With r2SCAN, we obtain for V2CoPt3 (Cmmm) an electric field gradient Vzz at V of -2.66 ×10²¹ V/m², a V-site field-gradient asymmetry parameter of 0.28, an absolute value of eQV_zz/h at the vanadium nucleus of 3.34 MHz and a frequency of the uppermost V NQR line of 0.710 MHz.